Simulation summary

Compound, Method, Remark, Result
monoclinic Al₂O₃(100) on an AlSb(110) substrate, r²SCAN+rVV10 with HSE06 band edges, -, valence offset (film less substrate) -2.81 eV; conduction offset (film less substrate) 2.27 eV
cubic BN(100) on a LaBO₃(101) substrate, r²SCAN+rVV10 with HSE06 band edges, -, valence offset (film less substrate) 2.28 eV; conduction offset (film less substrate) 1.34 eV
CaZrO₃(001) on a LaRhO₃(001) substrate, r²SCAN+rVV10 with HSE06 band edges, -, valence offset (film less substrate) -1.70 eV; conduction offset (film less substrate) 1.79 eV
ZnTe(110) on a CuAlTe₂(110) substrate, r²SCAN+rVV10 with HSE06 band edges, -, valence offset (film less substrate) -0.17 eV
trigonal GeO₂(101̄0) on a SrZnO₂(001) substrate, r²SCAN+rVV10 with HSE06 band edges, -, valence offset (film less substrate) -1.57 eV; conduction offset (film less substrate) 0.00256 eV
Sr₄As₂O(001) on a trigonal GeO₂(101̄1) substrate, r²SCAN+rVV10 with HSE06 band edges, -, valence offset (film less substrate) 4.41 eV; conduction offset (film less substrate) 0.72 eV
Si(110) on a CuCl(110) substrate, HSE06, this method missed its lab check, valence offset (film less substrate) 0.66 eV; conduction offset (film less substrate) -0.57 eV
PbS(110) on a CuAlTe₂(110) substrate, r²SCAN+rVV10 with HSE06 band edges, -, valence offset (film less substrate) -0.10 eV